According to r2SCAN+rVV10, a (110)-oriented cubic Pd3 Sb4 Zr3 surface (I-43d) (same facet, different termination) (remark: may be polar) has a surface energy of 1.42 J/m².
At the r²SCAN level, hexagonal As1 C2 S1 Ti4 (P-6m2) shows a field gradient Vzz (C) of 0.28 ×10²¹ V/m², a field gradient's asymmetry (C) of 0.00, a field gradient Vzz (As) of -9.50 ×10²¹ V/m², a field gradient's asymmetry (As) of 0.00, a quadrupole coupling size (As) of 71.5 MHz and a highest NQR line (As) of 35.7 MHz.
At the r²SCAN level, orthorhombic In1 La6 Mg5 (Cmmm) shows an interband ε2 (0.5 eV) of 31, an interband ε2 (0.75 eV) of 26, an interband ε2 (1 eV) of 35, an interband ε2 (1.25 eV) of 36, an interband ε2 (1.5 eV) of 29 and an interband ε2 (2 eV) of 18.
At the r2SCAN+rVV10 with HSE06 band edges level, a film of cubic YB12(100) on tetragonal WO3(001) (remark: this method failed a lab check: a barrier's change between two metals on one substrate) shows an electron barrier of -0.92 eV and a hole barrier of 2.58 eV.
According to SCAN+rVV10, monoclinic Pt1 S4 Se2 Sn1 Zr1 (Cm) has a formation energy of -0.87 eV per atom.
At the r2SCAN+rVV10 with HSE06 band edges level, a cubic ZrOS(110)/cubic InP(110) heterostructure shows a valence offset (film less substrate) of -1.65 eV and a conduction offset (film less substrate) of 0.455 eV.
At the r²SCAN level, tetragonal Cu2 Mn1 S4 Si1 (I-4) shows a shear modulus of 31 GPa and a Young's modulus of 83 GPa.
According to r²SCAN, rhombohedral Al1 La2 Pd6 (R-3m) has a permittivity at 633 nm (ε1) of 8.5 and a permittivity at 633 nm (ε2) of 16.
At the rVV10 level, a two-dimensional (2D) nanosheet of rhombohedral Ca2 Hg1 I4 (R-3m) (thickness 1 layer) shows a surface electron affinity of 3.06 eV.
According to GGA-PBEsol, HfPd2Mn (I4/mmm) has a formation energy of -0.47 eV per atom.
According to r²SCAN, Ra3MgAu5 (Pmmn) has a volume of 30.6 Å³ per atom.
According to r²SCAN, migration of the Br interstitial in orthorhombic Hf1 O2 (Pca21) (polar orthorhombic, charge state -1) (remark: In r2SCAN a form with the displaced host atom further from the guest, or the host further rearranged, lies up to 0.3 eV below the lowest compact form) has a migration barrier (along [0 0 1]) of 1.09 eV, a upper bound on the migration barrier (within the (0 1 0) plane) of 1.33 eV and a upper bound on the migration barrier (in all three dimensions) of 3.08 eV.
At the r²SCAN level, orthorhombic Gd1 Pt1 (Pnma) shows a resistivity times mean free path along worst axis of 23.7 ×10⁻¹⁶ Ω m² and a spin polarisation of current of 2 %.
At the GGA-PBEsol level, triclinic K1 S2 Se1 Sn1 (P1) shows a mean electron effective mass of 0.60 electron masses.
At the r²SCAN level, a (21-34)-oriented rhombohedral Be1 Ru7 Ti6 surface (R-3) shows a surface energy of 2.92 J/m².
At the SCAN+rVV10 level, tetragonal Ga1 In1 Li2 S4 (I-4) shows a volume of 20.9 Å³ per atom.
According to r²SCAN, trigonal Bi2 Cs2 Ga2 O7 (P-3m1) has a mean electron effective mass of 0.88 electron masses.
At the r2SCAN+rVV10 level, Ac6MnSi2S14 (P3) shows a net magnetic moment of 0.22 μB per atom.
At the r2SCAN+rVV10 level, tetragonal Ba5 O1 Sb3 (I4/mcm) shows a gap slope with pressure of -18.5 meV/GPa, a calculated gap slope with log volume of 0.57 eV, a calculated least direct gap slope with log volume of 0.35 eV, a log moment slope with log volume of 0.38 and a hydrostatic bulk modulus of 30.7 GPa.
According to EV93, orthorhombic Be2 Cd2 S1 Te3 (Pmm2) has a mean electron effective mass of 0.22 electron masses.
According to r²SCAN, orthorhombic O7 Ti2 Zn3 (Cmc21) (remark: signs depend on the cell's orientation) has an electrons' part of the Pockels coefficient (r33) of 1.67 pm/V, an electrons' part of the Pockels coefficient (r42) of 0.58 pm/V, an electrons' part of the Pockels coefficient (r23) of 0.58 pm/V, an electrons' part of the Pockels coefficient (r13) of 0.60 pm/V and an electrons' part of the Pockels coefficient (r51) of 0.58 pm/V.
At the r2SCAN with HSE06 band edges level, the point defect O_i in rhombohedral O2 Rb1 Sm1 (R-3m) (at the allowed chemical potentials that minimize its formation energy) shows a formation energy with Fermi level in mid gap of 1.70 eV.
According to r2SCAN+rVV10 with HSE06 band edges, a film of cubic VH2(110) on tetragonal Ba2ZnN2(110) (remark: this method failed a lab check: a barrier's change between two metals on one substrate) has an electron barrier of -0.11 eV and a hole barrier of 1.29 eV.
At the r²SCAN level, β-Ag2CdI4 (I-42m) shows a lowest optical phonon at the zone centre (negative if imaginary) of 29.81 cm⁻¹, a mean electronic relative permittivity of 4.304, a long-wavelength refractive index (mean over directions) of 2.075 and a birefringence (extraordinary less ordinary index) of 0.012.
According to BLYP, orthorhombic Al4 Co2 Pt1 (Imm2) (remark: doubtful: it includes the strain energy of another functional's geometry) has a formation energy of -0.41 eV per atom.
According to GGA-PBEsol, rhombohedral Co1 O3 Pd1 (R3c) has a density of states within about 0.2 eV of the Fermi level of 0.682 states/eV per atom.
At the r2SCAN+rVV10 level, non-crystalline SiAlLaOx (Si:Al:La = 37:33:30) (remark: a learned potential made the glass) shows a density of 3.974 g/cm³, a Young's modulus of 82.085 GPa, a mean coordination of the cations of 5.013, a mean bond length of 2.057 Å and a formation energy of -3.315 eV/atom.
According to r2SCAN+rVV10, a tetragonal Co2B(211)/rhombohedral LiPb(10-11) junction has a work of separation of 2.11 J/m², a shortest distance across of 2.60 Å and a contact potential of 0.98 eV.
At the r2SCAN+rVV10 level, 1L-HfSe2 contacted by Ti2CCl2 shows a unrelaxed work of separation of 0.240 J/m², a spacing of 3.39 Å, a work function of the contact of 4.63 eV and a change of vacuum level on adding the sheet of 0.387 eV.
At the r²SCAN level, a (010)-oriented orthorhombic Al1 O6 Y3 surface (Cmc21) (outermost layer 2 O, subsurface O) shows a filled surface states above valence top of 0.72 eV, an empty surface states below conduction bottom of 1.21 eV and a tensile surface stress averaged over directions of 0.9 N/m.
According to r2SCAN+rVV10, MnScInTe3 (Cmcm) has a quadrupole coupling size (Sc) of 7.67 MHz, a highest NQR line (Sc) of 1.63 MHz, a field gradient Vzz (In) of -1.49 ×10²¹ V/m², a field gradient's asymmetry (In) of 0.97, a quadrupole coupling size (In) of 27.9 MHz and a highest NQR line (In) of 4.28 MHz.
According to r2SCAN with HSE06 band edges, interstitial O in ilmenite-type MgGeO3 (R-3) (in the growth that favours it most) (remark: further charges may be stable) has a formation energy with Fermi level at valence band top (charge +1) of 2.47 eV, a formation energy with Fermi level at valence band top (charge 0) of 4.10 eV, a formation energy with Fermi level at valence band top (charge -1) of 8.40 eV and a formation energy with Fermi level at valence band top (charge -2) of 12.67 eV.